compound; space group; theory; result
Ni₂Ca₅; C2/c, no. 15; r2SCAN; ρλ along the worst axis 36.9 ×10⁻¹⁶ Ω m²
Sn₂Ni₉Ta; P4/mmm, no. 123; r2SCAN; ρλ along the worst axis 68.4 ×10⁻¹⁶ Ω m²
In₂Au₄Sr₃; C2/m, no. 12; r2SCAN; ρλ along the worst axis 34.7 ×10⁻¹⁶ Ω m²
TiHfCSe; P6₃mc, no. 186; r2SCAN; ρλ along the worst axis 46.4 ×10⁻¹⁶ Ω m²
Ca3AgSn3; C2/m; r2SCAN; ρλ along the worst axis 125 ×10⁻¹⁶ Ω m²
Zn₃AuSr₂Ge₄; P4̄m2, no. 115; r2SCAN; ρλ along the worst axis 28.0 ×10⁻¹⁶ Ω m²
InPd₆Y; P4/mmm, no. 123; r2SCAN; ρλ along the worst axis 16.9 ×10⁻¹⁶ Ω m²
Au₄Ag; I4/m, no. 87; r2SCAN; ρλ along the worst axis 10.4 ×10⁻¹⁶ Ω m²
Pt₂La₃Si₄; C2/m, no. 12; r2SCAN; ρλ along the worst axis 43.7 ×10⁻¹⁶ Ω m²
Al₂Rh₂Co₂MnTi; P4̄m2, no. 115; r2SCAN; "ρλ along the worst axis 76.2 ×10⁻¹⁶ Ω m²; transport spin polarization 98 %"
In₆Ag₃Sr₂; P6̄2m, no. 189; r2SCAN; ρλ along the worst axis 43.4 ×10⁻¹⁶ Ω m²
EuRhGe3; I4mm; r2SCAN; ρλ along the worst axis 22.5 ×10⁻¹⁶ Ω m²